LaYScAlO6 (P21); r²SCAN; bulk modulus: 187 GPa
C3BiH9 (P-1); r2SCAN+rVV10; bulk modulus: 8 GPa